First-principles data

AM05 predicts that Ba3FeBi2O9 in P-3m1 (remark: other calculations of this phase find no net moment) has a magnetic moment of 4.24 μB per formula unit. r2SCAN+U predicts that NiRhO2 in R-3m has a total spin moment of 0.23 μB per formula unit. r2SCAN+rVV10 predicts that TbAlSn2O7 in P21/c (remark: 4f moments left out) has a net moment of 0.00 μB/formula unit. PBEsol+U gives Eu2H3I in P-3m1 a net magnetic moment of 14.00 μB/formula unit. MS2 gives FeCoNi2 in Pmm2 (remark: another spin order may be lower) a total spin moment of 5.83 μB/formula unit. r2SCAN+rVV10 predicts that La4C9 in R3c has a total magnetic moment of 0.00 μB per formula unit. r2SCAN+U predicts that Ni3GeV4O16 in C2/m (remark: the magnetic order is undecided) has a total spin moment per formula unit of 4.00 μB. DFT-r2SCAN gives MnCoP2 in Pmc21 a total spin moment of 0.00 μB per formula unit. DFT-PBE gives TaCo2 in Fd-3m a magnetic moment of 0.46 μB per formula unit. DFT-r2SCAN predicts that UAu2Si2 in I4/mmm has a total magnetic moment of 0.00 μB/formula unit. DFT-r2SCAN gives ScAsO3 in Pnma a total spin moment of 0.00 μB/formula unit. DFT-HSE06 gives RbPbF3 in R-3 a net magnetic moment of 0.00 μB/formula unit. r2SCAN+rVV10 gives KAuH3 in Cmmm a net magnetic moment of 0.00 μB/formula unit. DFT-r2SCAN predicts that YHfIrO6 in P-31c has a total magnetic moment of 0.00 μB per formula unit. DFT-r2SCAN gives SmZnSi in P63/mmc (remark: 4f moments left out) a total spin moment of 0.00 μB/formula unit. DFT-r2SCAN gives NaLi15O8 in F-43m a total spin moment of 0.00 μB per formula unit.